First-principles data

BeAt2O6 [P21] by r²SCAN → main component Vzz of the EFG tensor at Be 0.35 ×10²¹ V/m², Be-site field-gradient asymmetry parameter 0.29, absolute value of eQV_zz/h at the beryllium nucleus 0.443 MHz, highest nuclear quadrupole resonance frequency of beryllium 0.225 MHz
Sr2MnZn2As2O2 [I4/mmm, #139] by r²SCAN → main component Vzz of the EFG tensor at As 1.17 ×10²¹ V/m², As-site field-gradient asymmetry parameter 0.00, absolute value of eQV_zz/h at the arsenic nucleus 8.82 MHz, highest nuclear quadrupole resonance frequency of arsenic 4.41 MHz, main component Vzz of the EFG tensor at O 3.74 ×10²¹ V/m², O-site field-gradient asymmetry parameter 0.67
Ag3O2(CO3)2 [P21/c, #14] by r²SCAN → main component Vzz of the EFG tensor at C 2.63 ×10²¹ V/m², C-site field-gradient asymmetry parameter 0.17
Ti4Al2CO [P-3m1] by r²SCAN → main component Vzz of the EFG tensor at Al -4.15 ×10²¹ V/m², Al-site field-gradient asymmetry parameter 0.00, absolute value of eQV_zz/h at the aluminum nucleus 14.7 MHz, highest nuclear quadrupole resonance frequency of aluminum 4.41 MHz, main component Vzz of the EFG tensor at C 0.38 ×10²¹ V/m², C-site field-gradient asymmetry parameter 0.00